Calculated properties

NaCl-type SrTe
functional: vdW-DF2
conventional cell volume: 321.0 Å³
number of formula units Z: 4

Rb2CrH5 in P4/mmm, no. 123
functional: HISS
remark: not the ground state
conventional cell volume: 143.4 Å³
number of formula units Z: 1

ordered Mg0.5Hg0.25Zn0.25Te in I-4, no. 82
functional: r2SCAN+rVV10
volume of the unit cell: 517.0 Å³
number of atoms in the cell: 16

MgSO4 in I-4, no. 82
functional: HSEsol
conventional cell volume: 209.7 Å³
number of formula units Z: 2

AgIn2NiBi2 in F222, no. 22
functional: MACE-MPA-0 (machine-learned potential)
cell volume V (Z = 4): 560.3 Å³

Au7Ag2 in P-31m
functional: SevenNet-l3i5 (machine-learned potential)
unit cell volume: 162.8 Å³
number of formula units Z: 1

Na2ZnGe2Se6 in I4/mcm
functional: HSE
unit cell volume (Z = 4): 1191 Å³

Rh4Pd in Immm, no. 71
functional: GGA-PBEsol
volume of the conventional unit cell (Z = 2): 137.0 Å³

CuAuCdSiTe4 in I-4, no. 82
functional: r²SCAN
volume of the unit cell: 469.7 Å³
number of atoms in the cell: 16

Sc2TiMgN in P4/mmm, no. 123
functional: DFT-LDA
cell volume V (Z = 1): 80.81 Å³

Hf2TiS2Se4 in C2/m, no. 12
functional: rev-vdW-DF2
unit cell volume (18 atoms): 418.3 Å³

SrV2O5 in Pmmn, no. 59
functional: r2SCAN+U
unit cell volume: 213.4 Å³
number of atoms in the cell: 16

TiSnPtS4Se2 in Cm, no. 8
functional: r2SCAN+D3(BJ)
unit cell volume: 380.8 Å³
number of atoms in the cell: 18

Cd2Al2O5 in Cc
functional: r²SCAN
conventional cell volume (36 atoms): 400.3 Å³

In4Se3S in P3m1
functional: PET-MAD-S 1.6+D3(BJ) (machine-learned potential)
conventional cell volume: 229.1 Å³
number of atoms in the cell: 8
volume per atom: 28.64 Å³

Heusler VFe2Al
functional: revPBE
unit cell volume (Z = 4): 189.9 Å³
volume per atom: 11.87 Å³

ordered W0.5Mo0.5Se2 in P-3m1, no. 164
functional: rev-vdW-DF2
volume of the conventional unit cell: 246.7 Å³
number of atoms in the cell: 12

Sr4ZnSi3 in Pmm2, no. 25
functional: MACE-MPA-0 (machine-learned potential)
cell volume V (Z = 1): 228.7 Å³
volume per atom: 28.59 Å³

TbV2Fe10 in Immm, no. 71
functional: GGA-PBE
cell volume: 335.7 Å³
number of atoms in the cell: 26

Sc5Se8 in C2/m, no. 12
functional: r2SCAN+rVV10
unit cell volume: 636.0 Å³
number of atoms in the cell: 26
volume per atom: 24.46 Å³

Ag2AsS3 in Imm2, no. 44
functional: optB88-vdW
cell volume V: 273.1 Å³
number of formula units Z: 2

Ti2Ta2C3 in C2/m
functional: r²SCAN
unit cell volume (Z = 2): 169.1 Å³

Ga2AlN2As in Imm2
functional: GGA-PBEsol
cell volume: 170.6 Å³
number of atoms in the cell: 12

MnSiGe in Fmm2, no. 42
functional: GGA-PBEsol
unit cell volume: 149.3 Å³
number of atoms in the cell: 12

TiMoNi2Al4 in Pmm2, no. 25
functional: rev-vdW-DF2
cell volume (Z = 1): 111.4 Å³
volume per atom: 13.92 Å³

AlAsSiS in P3m1
functional: DFT-LDA
unit-cell volume: 86.88 Å³
number of atoms in the cell: 4

Sr3LaScN4 in P-1, no. 2
functional: r²SCAN
unit-cell volume (18 atoms): 350.1 Å³
volume per atom: 19.45 Å³

CaC2As2 in Pm
functional: r²SCAN
cell volume (60 atoms): 1060 Å³

wurtzite GaAs in P6_3mc, no. 186
functional: GGA-PBEsol
volume of the conventional unit cell (4 atoms): 92.06 Å³

α-BiI
functional: PBE+D3(BJ)
conventional cell volume (Z = 16): 1251 Å³
volume per atom: 39.10 Å³

C2H8IN in C2/m
functional: HSE06+D3
unit cell volume (48 atoms): 545.0 Å³

rhombohedral perovskite KNbO3
functional: optPBE-vdW
unit-cell volume (hexagonal axes, 15 atoms): 200.7 Å³
volume per atom: 13.38 Å³